First-principles data

Calculations on Bi2CdZrO6 (R3) with r²SCAN yield an energy spacing of the two uppermost valence bands of 0.04 eV.
With r²SCAN, we obtain for rhombohedral KRaY(BO3)2 (R3m, #160) an energy spacing of the two uppermost valence bands of 0.51 eV.
Calculations on Na6CaO4 (P63mc) with r²SCAN yield an energy spacing of the two uppermost valence bands of 0.00 eV.
Calculations on orthorhombic ordered BaTe0.5Se0.5 (Pmmn, #59) with r²SCAN+rVV10 yield an energy spacing of the two uppermost valence bands of 0.00 eV.
Calculations on orthorhombic Mg2CdSeS2 (Cmc2_1, #36) with r²SCAN+rVV10 yield an energy spacing of the two uppermost valence bands of 0.00 eV.
With r²SCAN+rVV10, we obtain for CsBaAsS4 (Pnma) an energy spacing of the two uppermost valence bands of 0.00 eV.
Calculations on triclinic C18H13N3O3 (P-1, #2) with r²SCAN+rVV10 yield an energy spacing of the two uppermost valence bands of 0.25 eV.
With r²SCAN+rVV10, we obtain for monoclinic Rb6AtCl5 (C2/m, #12) an energy spacing of the two uppermost valence bands of 0.00 eV.
Calculations on monoclinic Na2SrOsO6 (P2_1/c, #14) with r²SCAN yield an energy spacing of the two uppermost valence bands of 0.00 eV.
Calculations on rhombohedral K3La3PtO8 (R-3m, #166) with r²SCAN yield an energy spacing of the two uppermost valence bands of 0.01 eV.
Calculations on monoclinic C4H6N3NaO6 (P2_1/c, #14) with r²SCAN+rVV10 yield an energy spacing of the two uppermost valence bands of 0.00 eV.
With r²SCAN, we obtain for Ti(CO3)2 (P21/c) an energy spacing of the two uppermost valence bands of 0.07 eV.
Calculations on rhombohedral Ag3TiF7 (R3m, #160) with r²SCAN yield an energy spacing of the two uppermost valence bands of 0.00 eV.
With r²SCAN+rVV10, we obtain for monoclinic OsO4 (osmium tetroxide) (C2/c, #15) an energy spacing of the two uppermost valence bands of 0.00 eV.
Calculations on triclinic C6H24F2N12O10P2 (P1, #1) with r²SCAN+rVV10 yield an energy spacing of the two uppermost valence bands of 0.01 eV.
With r²SCAN, we obtain for Mg2Pt3O8 (C2/m) an energy spacing of the two uppermost valence bands of 0.23 eV.